Formula	Functional	Remark	Result
amorphous Al0.47Hf0.39Si0.14O1.765	r2SCAN+rVV10	a learned potential made the glass; this method failed its lab check; its conductivities tend to be low	Allen-Feldman thermal conductivity (600 K) 1.09 W/(m K)
amorphous Zr42Al23Hf18Si17 oxide	r2SCAN+rVV10	a learned potential made the glass; this method failed its lab check; its conductivities tend to be low	Allen-Feldman thermal conductivity (100 K) 0.414 W/(m K); Allen-Feldman thermal conductivity (150 K) 0.599 W/(m K); Allen-Feldman thermal conductivity (200 K) 0.738 W/(m K); Allen-Feldman thermal conductivity (250 K) 0.839 W/(m K); Allen-Feldman thermal conductivity (400 K) 1.01 W/(m K); Allen-Feldman thermal conductivity (500 K) 1.06 W/(m K)
amorphous In11Sb12Te77	r2SCAN+rVV10	a learned potential made the glass; this method failed its lab check; its conductivities tend to be low	Allen-Feldman thermal conductivity (600 K) 0.147 W/(m K)
amorphous B–C–H (37 at.% B, 31 at.% C and 32 at.% H, density 2.208 g/cm³)	r2SCAN+rVV10	a learned potential made the glass; the glass is under strong stress; this method failed its lab check; its conductivities tend to be low	Allen-Feldman thermal conductivity (100 K) 0.420 W/(m K); Allen-Feldman thermal conductivity (150 K) 0.721 W/(m K); Allen-Feldman thermal conductivity (200 K) 0.985 W/(m K); Allen-Feldman thermal conductivity (250 K) 1.20 W/(m K); Allen-Feldman thermal conductivity (400 K) 1.64 W/(m K); Allen-Feldman thermal conductivity (500 K) 1.80 W/(m K)
amorphous As18Ga6Ge14Se62	r2SCAN+rVV10	a learned potential made the glass; this method failed its lab check; its conductivities tend to be low	Allen-Feldman thermal conductivity (600 K) 0.160 W/(m K)
amorphous Ge17Se19Te64	r2SCAN+rVV10	a learned potential made the glass; this method failed its lab check; its conductivities tend to be low	Allen-Feldman thermal conductivity (100 K) 0.117 W/(m K); Allen-Feldman thermal conductivity (150 K) 0.121 W/(m K); Allen-Feldman thermal conductivity (200 K) 0.122 W/(m K); Allen-Feldman thermal conductivity (250 K) 0.123 W/(m K); Allen-Feldman thermal conductivity (400 K) 0.124 W/(m K); Allen-Feldman thermal conductivity (500 K) 0.124 W/(m K)
amorphous B–C–N–H (40 at.% B, 26 at.% C, 29 at.% N and 5 at.% H, density 2.965 g/cm³)	r2SCAN+rVV10	a learned potential made the glass; the glass is under strong stress; this method failed its lab check; its conductivities tend to be low	Allen-Feldman thermal conductivity (100 K) 0.455 W/(m K); Allen-Feldman thermal conductivity (150 K) 0.867 W/(m K); Allen-Feldman thermal conductivity (200 K) 1.28 W/(m K); Allen-Feldman thermal conductivity (250 K) 1.66 W/(m K); Allen-Feldman thermal conductivity (400 K) 2.45 W/(m K); Allen-Feldman thermal conductivity (500 K) 2.75 W/(m K)
amorphous B–C–N–H (46 at.% B, 15 at.% C, 10 at.% N and 29 at.% H, density 2.484 g/cm³)	r2SCAN+rVV10	a learned potential made the glass; the glass is under strong stress; this method failed its lab check; its conductivities tend to be low	Allen-Feldman thermal conductivity (100 K) 0.447 W/(m K); Allen-Feldman thermal conductivity (150 K) 0.795 W/(m K); Allen-Feldman thermal conductivity (200 K) 1.11 W/(m K); Allen-Feldman thermal conductivity (250 K) 1.37 W/(m K); Allen-Feldman thermal conductivity (400 K) 1.90 W/(m K); Allen-Feldman thermal conductivity (500 K) 2.10 W/(m K)
amorphous In0.66Al0.34O1.5	r2SCAN+rVV10	a learned potential made the glass; this method failed its lab check; its conductivities tend to be low	Allen-Feldman thermal conductivity (600 K) 0.896 W/(m K)
amorphous Ta0.89Hf0.11O2.445	r2SCAN+rVV10	a learned potential made the glass; this method failed its lab check; its conductivities tend to be low	Allen-Feldman thermal conductivity (100 K) 0.347 W/(m K); Allen-Feldman thermal conductivity (150 K) 0.461 W/(m K); Allen-Feldman thermal conductivity (200 K) 0.544 W/(m K); Allen-Feldman thermal conductivity (250 K) 0.605 W/(m K); Allen-Feldman thermal conductivity (400 K) 0.712 W/(m K); Allen-Feldman thermal conductivity (500 K) 0.748 W/(m K)
amorphous Si–C–H (33 at.% Si, 61 at.% C and 6 at.% H, density 2.788 g/cm³)	r2SCAN+rVV10	a learned potential made the glass; this method failed its lab check; its conductivities tend to be low	Allen-Feldman thermal conductivity (100 K) 0.498 W/(m K); Allen-Feldman thermal conductivity (150 K) 0.804 W/(m K); Allen-Feldman thermal conductivity (200 K) 1.03 W/(m K); Allen-Feldman thermal conductivity (250 K) 1.18 W/(m K); Allen-Feldman thermal conductivity (400 K) 1.42 W/(m K); Allen-Feldman thermal conductivity (500 K) 1.49 W/(m K)
amorphous Si–N (60 at.% Si and 40 at.% N, density 2.742 g/cm³)	r2SCAN+rVV10	a learned potential made the glass; this method failed its lab check; its conductivities tend to be low	Allen-Feldman thermal conductivity (600 K) 1.24 W/(m K)
amorphous Ag5Ge17In12Te66	r2SCAN+rVV10	a learned potential made the glass; this method failed its lab check; its conductivities tend to be low	Allen-Feldman thermal conductivity (600 K) 0.141 W/(m K)
amorphous Ge35Sb8Se57	r2SCAN+rVV10	a learned potential made the glass; this method failed its lab check; its conductivities tend to be low	Allen-Feldman thermal conductivity (100 K) 0.151 W/(m K); Allen-Feldman thermal conductivity (150 K) 0.161 W/(m K); Allen-Feldman thermal conductivity (200 K) 0.166 W/(m K); Allen-Feldman thermal conductivity (250 K) 0.168 W/(m K); Allen-Feldman thermal conductivity (400 K) 0.170 W/(m K); Allen-Feldman thermal conductivity (500 K) 0.171 W/(m K)
amorphous Zr0.51Al0.3Y0.19O1.755	r2SCAN+rVV10	a learned potential made the glass; this method failed its lab check; its conductivities tend to be low	Allen-Feldman thermal conductivity (600 K) 1.19 W/(m K)
amorphous Al95Zr5 oxide	r2SCAN+rVV10	a learned potential made the glass; this method failed its lab check; its conductivities tend to be low	Allen-Feldman thermal conductivity (100 K) 0.558 W/(m K); Allen-Feldman thermal conductivity (150 K) 0.898 W/(m K); Allen-Feldman thermal conductivity (200 K) 1.16 W/(m K); Allen-Feldman thermal conductivity (250 K) 1.36 W/(m K); Allen-Feldman thermal conductivity (400 K) 1.70 W/(m K); Allen-Feldman thermal conductivity (500 K) 1.81 W/(m K)
amorphous Si–C–H (10 at.% Si, 75 at.% C and 15 at.% H, density 2.399 g/cm³)	r2SCAN+rVV10	a learned potential made the glass; this method failed its lab check; its conductivities tend to be low	Allen-Feldman thermal conductivity (100 K) 0.405 W/(m K); Allen-Feldman thermal conductivity (150 K) 0.680 W/(m K); Allen-Feldman thermal conductivity (200 K) 0.920 W/(m K); Allen-Feldman thermal conductivity (250 K) 1.12 W/(m K); Allen-Feldman thermal conductivity (400 K) 1.50 W/(m K); Allen-Feldman thermal conductivity (500 K) 1.64 W/(m K)
amorphous Al0.55Hf0.35Si0.1O1.725	r2SCAN+rVV10	a learned potential made the glass; this method failed its lab check; its conductivities tend to be low	Allen-Feldman thermal conductivity (600 K) 1.15 W/(m K)
amorphous Hf0.31Ti0.27Zr0.27Y0.15O1.925	r2SCAN+rVV10	a learned potential made the glass; this method failed its lab check; its conductivities tend to be low	Allen-Feldman thermal conductivity (100 K) 0.445 W/(m K); Allen-Feldman thermal conductivity (150 K) 0.636 W/(m K); Allen-Feldman thermal conductivity (200 K) 0.777 W/(m K); Allen-Feldman thermal conductivity (250 K) 0.878 W/(m K); Allen-Feldman thermal conductivity (400 K) 1.04 W/(m K); Allen-Feldman thermal conductivity (500 K) 1.09 W/(m K)
amorphous C–H (61 at.% C and 39 at.% H, density 1.629 g/cm³)	r2SCAN+rVV10	a learned potential made the glass; this method failed its lab check; its conductivities tend to be low	Allen-Feldman thermal conductivity (100 K) 0.314 W/(m K); Allen-Feldman thermal conductivity (150 K) 0.481 W/(m K); Allen-Feldman thermal conductivity (200 K) 0.629 W/(m K); Allen-Feldman thermal conductivity (250 K) 0.756 W/(m K); Allen-Feldman thermal conductivity (400 K) 1.02 W/(m K); Allen-Feldman thermal conductivity (500 K) 1.14 W/(m K)
amorphous Se0.6As0.2Te0.2	r2SCAN+rVV10	a learned potential made the glass; this method failed its lab check; its conductivities tend to be low	Allen-Feldman thermal conductivity (100 K) 0.133 W/(m K); Allen-Feldman thermal conductivity (150 K) 0.138 W/(m K); Allen-Feldman thermal conductivity (200 K) 0.141 W/(m K); Allen-Feldman thermal conductivity (250 K) 0.142 W/(m K); Allen-Feldman thermal conductivity (400 K) 0.143 W/(m K); Allen-Feldman thermal conductivity (500 K) 0.144 W/(m K)
amorphous As17Ge19S33Se31	r2SCAN+rVV10	a learned potential made the glass; this method failed its lab check; its conductivities tend to be low	Allen-Feldman thermal conductivity (100 K) 0.132 W/(m K); Allen-Feldman thermal conductivity (150 K) 0.142 W/(m K); Allen-Feldman thermal conductivity (200 K) 0.147 W/(m K); Allen-Feldman thermal conductivity (250 K) 0.150 W/(m K); Allen-Feldman thermal conductivity (400 K) 0.154 W/(m K); Allen-Feldman thermal conductivity (500 K) 0.155 W/(m K)
amorphous Ti0.66W0.22Nb0.12O2.28	r2SCAN+rVV10	a learned potential made the glass; this method failed its lab check; its conductivities tend to be low	Allen-Feldman thermal conductivity (600 K) 1.04 W/(m K)
amorphous Ti0.61La0.39O1.805	r2SCAN+rVV10	a learned potential made the glass; this method failed its lab check; its conductivities tend to be low	Allen-Feldman thermal conductivity (600 K) 1.01 W/(m K)